Calculated properties

MoP [I4<sub>1</sub>md] / SevenNet-l3i5 (machine-learned potential) / cell volume (8 atoms): 115.6 Å³
antifluorite Na2Se [Fm-3m] / PBE / cell volume (12 atoms): 321.1 Å³ / volume per atom: 26.76 Å³
Pt<sub>2</sub>CuGa<sub>2</sub> [P-3m1] / HISS / cell volume (5 atoms): 78.74 Å³
In<sub>6</sub>GaTe<sub>6</sub>Se [R3m] / PET-MAD-S 1.6 (machine-learned potential) / cell volume (hexagonal axes): 1219 Å³ / number of formula units Z: 3
NaNb<sub>3</sub>Se<sub>6</sub> [P-62m] / r2SCAN+rVV10 / cell volume: 239.3 Å³ / number of atoms in the cell: 10
MgZn2As2 [P-3m1] / optB86b-vdW / cell volume (5 atoms): 95.55 Å³
Hg2SeTe [R3m] / PBEsol / cell volume (hexagonal axes): 379.7 Å³ / number of formula units Z: 3 / volume per atom: 31.64 Å³
Y<sub>2</sub>SiS [I4<sub>1</sub>/amd] / PET-OMAD-S (machine-learned potential) / cell volume (Z = 4): 356.7 Å³
Ru2Pt [I4/mmm] / PBEsol / cell volume: 83.38 Å³ / number of atoms in the cell: 6
In<sub>3</sub>Ga<sub>2</sub>AlP<sub>6</sub> [Pm] / PBEsol / cell volume (Z = 1): 271.8 Å³
Y5Sc3O4 [C2] / HSE12 / cell volume (Z = 2): 441.7 Å³ / volume per atom: 18.41 Å³
NiPdSn [I4/mmm] / LDA / cell volume (12 atoms): 184.4 Å³ / volume per atom: 15.37 Å³
Cu<sub>3</sub>BiS<sub>4</sub> [P-43m] / PET-OMat-S (machine-learned potential) / cell volume (Z = 1): 164.9 Å³
Mn2PtNi9 [Cmmm] / PBEsol / cell volume (24 atoms): 266.6 Å³
Mg<sub>2</sub>Au<sub>4</sub>InSn [R-3m] / r2SCAN / cell volume (hexagonal axes, 24 atoms): 456.7 Å³ / volume per atom: 19.03 Å³
Na<sub>4</sub>Li<sub>6</sub>Cr<sub>5</sub>F<sub>24</sub> [P-4] / r2SCAN+U / cell volume: 419.2 Å³ / number of atoms in the cell: 39
UNI [P4/nmm] / rev-vdW-DF2 / cell volume (Z = 2): 140.5 Å³
Cs2PdSb2 [Cmcm] / SG4 / cell volume (20 atoms): 759.9 Å³
Ti<sub>2</sub>Mo [Fmmm] / r2SCAN+SOC / cell volume: 197.3 Å³ / number of formula units Z: 4
BaAuAs2 [Cmcm] / HSE06 / cell volume (16 atoms): 398.5 Å³
Li<sub>2</sub>VTe<sub>2</sub>O<sub>9</sub> [P-1] / r2SCAN+U / cell volume: 327.9 Å³ / number of atoms in the cell: 28
2H-CuScO2 [P63/mmc] / PET-OMat-S (machine-learned potential) / cell volume (8 atoms): 104.5 Å³ / volume per atom: 13.06 Å³
Y<sub>2</sub>Ni<sub>3</sub>AgSi<sub>4</sub> [P-4m2] / r2SCAN / cell volume (Z = 1): 155.0 Å³
MgNi<sub>2</sub>Fe<sub>2</sub>Sn<sub>2</sub>Se<sub>7</sub> [Immm] / r2SCAN+rVV10 / cell volume: 613.5 Å³ / number of formula units Z: 2 / volume per atom: 21.91 Å³
NaTl<sub>2</sub>CrCl<sub>6</sub> [P-3m1] / r2SCAN / cell volume: 282.8 Å³ / number of atoms in the cell: 10 / volume per atom: 28.28 Å³
RuSi [P6<sub>3</sub>/mmc] / PBEsol / cell volume (Z = 2): 56.05 Å³ / volume per atom: 14.01 Å³
Zr2NbWN4 [C2/m] / r2SCAN / cell volume (16 atoms): 179.0 Å³
SnNbF<sub>6</sub> [C2/m] / HSE06+D3 / cell volume (Z = 4): 420.8 Å³ / volume per atom: 13.15 Å³
NbSi<sub>3</sub>C<sub>2</sub>Ge<sub>2</sub> [Amm2] / PBEsol / cell volume (16 atoms): 249.7 Å³ / volume per atom: 15.61 Å³
Na4NH2(NH2) [Cm] / r2SCAN / cell volume (20 atoms): 266.0 Å³
CaCd<sub>2</sub>ZnTe<sub>4</sub> [I-4] / HSE06+D3 / cell volume (Z = 2): 543.7 Å³
CuCoB2O5 [P21/c] / r2SCAN+U / cell volume (Z = 4): 355.7 Å³